crystal & space group & system & theory & result \\
\hline
Ge4Te3Se & P-1 & - & r²SCAN+D4 & ΔH$_{f}$ -0.06 eV atom⁻¹ \\
Pb4ZnCdSn2Te8 & I4/mmm & - & PET-OMat-S (machine-learned potential) & K$_{0}$ 32 GPa \\
Au$_{2}$SbSe & R$\bar{3}$m & - & r2SCAN & Fermi-level DOS including spin-orbit effects 0.39 per eV per atom \\
orthorhombic Ba$_{2}$ZnAs$_{2}$ (010) covered by tetragonal CaCrO$_{4}$ (100) & - & - & r²SCAN+rVV10 with HSE06 band edges & ΔE$_{v}$ (CaCrO$_{4}$ relative to Ba$_{2}$ZnAs$_{2}$) -3.25 eV; ΔE$_{c}$ (CaCrO$_{4}$ relative to Ba$_{2}$ZnAs$_{2}$) -0.81 eV \\
YIn$_{2}$ & Imma & - & r2SCAN & optical reflectivity R at 450 nm 58 %; optical reflectivity R at 550 nm 56 %; optical reflectivity R at 633 nm 52 %; optical reflectivity R at 650 nm 51 % \\
Sr5Ga6O14 & P21/c & N on O's site, site 4e at 0.34 0.24 0.64, in the growth that favours it most & r²SCAN with HSE06 band edges & formation energy with the Fermi level at midgap 2.11 eV \\
TaW$_{5}$ & C2/m & (100) facet, film thickness 4.8 Å & HSE06 & electronic DOS in a window of about ±0.2 eV centered on the Fermi energy 1.003 states/eV per atom \\
Cs$_{8}$Au$_{3}$Br$_{4}$Cl & R$\bar{3}$m & - & r²SCAN+rVV10 & Cl 3p PDOS per atom integrated over occupied states 5.8; centroid of the occupied Cl 3p PDOS (E$_{VBM}$ = 0) -1.64 eV \\